Sc3Zn2In4 (C2/m, monoclinic) by DFT-r2SCAN => mean Bader charge (Sc) 1.36 e, mean Bader charge (Zn) -0.51 e, mean Bader charge (In) -0.76 e